formula & symmetry & method & result \\
\hline
silver tin niobium sulfide (AgSnNb2S4) & No. 164 & DFT (r2SCAN) & interband ε2 (0.5 eV) 5.5; interband ε2 (0.75 eV) 3.9; interband ε2 (1 eV) 8.2; interband ε2 (1.25 eV) 13; interband ε2 (1.5 eV) 12; interband ε2 (2 eV) 10 \\
YNi4Al intermetallic & No. 216 & DFT (r2SCAN) & interband ε2 (0.5 eV) 137; interband ε2 (0.75 eV) 53; interband ε2 (1 eV) 50; interband ε2 (1.25 eV) 40; interband ε2 (1.5 eV) 32; interband ε2 (2 eV) 12 \\
La5NiSn2 intermetallic & No. 55 & DFT (r2SCAN) & interband ε2 (3 eV) 12; interband ε2 (5 eV) 7.6 \\
LaCu6Zn6 intermetallic & No. 71 & DFT (r2SCAN) & interband ε2 (0.5 eV) 178; interband ε2 (0.75 eV) 82; interband ε2 (1 eV) 37; interband ε2 (1.25 eV) 27; interband ε2 (1.5 eV) 20; interband ε2 (2 eV) 15 \\
silver indium titanium telluride (AgInTiTe3) & No. 11 & r²SCAN+rVV10 & interband ε2 (3 eV) 14; interband ε2 (5 eV) 8.2 \\
Mn2FeRh intermetallic & No. 119 & DFT (r2SCAN) & interband ε2 (0.5 eV) 6.7; interband ε2 (0.75 eV) 41; interband ε2 (1 eV) 33; interband ε2 (1.25 eV) 45; interband ε2 (1.5 eV) 41; interband ε2 (2 eV) 25 \\
BaRh2Cu intermetallic & No. 166 & DFT (r2SCAN) & interband ε2 (3 eV) 9.7; interband ε2 (5 eV) 4.4 \\
Sc3Ag4Ge2Si2 & No. 71 & DFT (r2SCAN) & interband ε2 (3 eV) 18; interband ε2 (5 eV) 8.2 \\
CaIr4B4 & P42/nmc & DFT (r2SCAN) & interband ε2 (0.5 eV) 35; interband ε2 (0.75 eV) 29; interband ε2 (1 eV) 21; interband ε2 (1.25 eV) 19; interband ε2 (1.5 eV) 24; interband ε2 (2 eV) 23 \\
SrMnRuGe2 & I-4m2 & DFT (r2SCAN) & interband ε2 (3 eV) 13; interband ε2 (5 eV) 6.6 \\
Ti3NbMn intermetallic & No. 12 & DFT (r2SCAN) & interband ε2 (0.5 eV) 85; interband ε2 (0.75 eV) 66; interband ε2 (1 eV) 50; interband ε2 (1.25 eV) 37; interband ε2 (1.5 eV) 32; interband ε2 (2 eV) 29 \\
CrFe2Pt intermetallic & No. 123 & DFT (r2SCAN) & interband ε2 (0.5 eV) 7.1; interband ε2 (0.75 eV) 9.8; interband ε2 (1 eV) 21; interband ε2 (1.25 eV) 32; interband ε2 (1.5 eV) 41; interband ε2 (2 eV) 48 \\
HfAu6Al & C2/m & DFT (r2SCAN) & interband ε2 (3 eV) 14; interband ε2 (5 eV) 6.8 \\
V4SnC2Sb & P-6m2 & DFT (r2SCAN) & interband ε2 (0.5 eV) 51; interband ε2 (0.75 eV) 60; interband ε2 (1 eV) 51; interband ε2 (1.25 eV) 38; interband ε2 (1.5 eV) 26; interband ε2 (2 eV) 17 \\
Sc3CuZn2 intermetallic & No. 65 & DFT (r2SCAN) & interband ε2 (0.5 eV) 24; interband ε2 (0.75 eV) 9.5; interband ε2 (1 eV) 7.2; interband ε2 (1.25 eV) 12; interband ε2 (1.5 eV) 14; interband ε2 (2 eV) 13 \\
Mo2RhPt6 intermetallic & No. 12 & DFT (r2SCAN) & interband ε2 (0.5 eV) 109; interband ε2 (0.75 eV) 79; interband ε2 (1 eV) 65; interband ε2 (1.25 eV) 61; interband ε2 (1.5 eV) 58; interband ε2 (2 eV) 53 \\